First-principles data

NiLaBaS3 (Cmcm) by r2SCAN+rVV10 -> total magnetic moment 0.00 μB per formula unit
ThGeF8 (P4/nbm) by r2SCAN+rVV10 -> magnetic moment 0.00 μB per formula unit
HgAs (P-3m1) by optB86b-vdW -> net moment per formula unit 0.00 μB
Al2Ca3SrGe2O12 (P-4m2) by r2SCAN+rVV10 (remark: the magnetic order is undecided) -> magnetic moment 0.8 μB/formula unit
Mn4Ir2Rh4Pt2AlGa3 (Fmm2) by HSE06 (remark: another spin order may be lower) -> net magnetic moment 18.79 μB per formula unit
Ni2CrB4 (Immm) by r2SCAN -> magnetic moment 0.00 μB per formula unit
Co7Li4O16 (P2_1) by CAM-B3LYP (remark: another spin order may be lower) -> total magnetic moment 11.00 μB per formula unit
VLaNaO4 (P4/nmm) by HSE06 (remark: not the ground state) -> total magnetic moment 1.00 μB per formula unit
Co2CaN2 (I4/mcm) by r2SCAN -> total spin moment 0.00 μB/formula unit
MgCo4Ge (P-6m2) by PBE (remark: doubtful; another spin order may be lower) -> total magnetic moment per formula unit 4.27 μB
HfY2O4Cl2 (I4/mmm) by r2SCAN+D4 -> magnetic moment 0.00 μB per formula unit
MnHgO3 (P-1) by r2SCAN+U -> magnetic moment per formula unit 0.00 μB